Simulation summary

Task: estimate the strained cells' stresses (r2SCAN) result for wurtzite-derived orthorhombic zinc tin nitride (Pna2_1).
Answer: longitudinal modulus, as AMSET was given it 245 GPa

Task: estimate the strained cells' stresses (r2SCAN) result for monoclinic MgSb4Zn (Pc) (temperature: 900, bands: hse06, carriers: holes, doping: 19).
Answer: longitudinal modulus, as AMSET was given it 63 GPa

Q: What does strained cells' stresses (r2SCAN) give for hexagonal cadmium telluride (temperature: 900, bands: hse06, carriers: electrons, doping: 19)?
A: The longitudinal modulus, as AMSET was given it is 58 GPa.

Q: What does strained cells' stresses (r2SCAN) give for monoclinic As3Ge2Mg2P (C2)?
A: The longitudinal modulus, as AMSET was given it is 104 GPa.